First-principles data

Al0.3125Ga0.6875As0.5P0.5/In0.125Ga0.875As heterostructure grown on GaAs(001)
functional: HSE06 + spin-orbit coupling
band offset CBM(In0.125Ga0.875As) − CBM(Al0.3125Ga0.6875As0.5P0.5): -0.355 eV
band offset VBM(Al0.3125Ga0.6875As0.5P0.5) − VBM(In0.125Ga0.875As): -0.392 eV
calculated band gap Eg of Al0.3125Ga0.6875As0.5P0.5: 1.84 eV
calculated band gap Eg of In0.125Ga0.875As: 1.09 eV

tetragonal Y2Mn2ReNiSi4 (I-4)
functional: vdW-DF2
density of states N(E) averaged over approximately EF ± 0.4 eV: 0.674 states/eV per atom
spin polarisation in the vicinity of the Fermi level: -7.71 %
largest local spin magnetic moment μ_spin: 2.329 Bohr magnetons